First-principles data

Na2In2Se3S [No. 5]
functional: r2SCAN+rVV10
V/N: 28.4 Å^3/atom

CaAu2Al [No. 62]
functional: r2SCAN meta-GGA
second-order elastic constant C11: 120 GPa
second-order elastic constant C12: 69.6 GPa
second-order elastic constant C13: 58.3 GPa
second-order elastic constant C22: 168 GPa
second-order elastic constant C23: 69.3 GPa
second-order elastic constant C33: 77.6 GPa

Cs2MnGaH6 [P-3m1]
functional: r2SCAN+SOC
r2SCAN Eg w/ SOC: 1.67 eV

RbK3Cd2Sn2 [No. 6], 119Sn Mössbauer effect
functional: r2SCAN meta-GGA
mean IS (vs. CaSnO3 or SnO2): 2.07 mm/s

Li2YAcTe4 [No. 10]
functional: r2SCAN+rVV10
convex hull distance ΔE_hull: 48 meV/atom
cohesive energy: 4.22 eV atom⁻¹
density ρ: 5.61 g/cm³
energy of formation including the spin-orbit interaction: -1.532 eV atom⁻¹

Sr8Ca2La [C2/m]
functional: r2SCAN meta-GGA
zz component of the Ca electric-field-gradient tensor in its principal axis system: 0.26 ×10²¹ V/m²
ηQ(Ca): 0.69
magnitude of the Ca quadrupole coupling constant: 0.261 MHz
highest nuclear quadrupole resonance frequency of calcium: 0.053 MHz
zz component of the La electric-field-gradient tensor in its principal axis system: -1.74 ×10²¹ V/m²
ηQ(La): 0.59

AlYZn2 [No. 225]
functional: DFT (PBEsol)
Poisson's ratio (Voigt–Reuss–Hill average): 0.359
longitudinal sound speed in the polycrystalline material: 4.429 km/s
aggregate shear-wave velocity VS: 2.074 km/s
Debye temperature from elastic constants: 266.5 K

BaZnTe2O7 [Ama2], at 600 K
functional: r2SCAN meta-GGA
phonon frequency below which 50% of the heat is carried for a grain size of 100 nm: 58 1/cm
phonon frequency below which 90% of the heat is carried for a grain size of 100 nm: 346 1/cm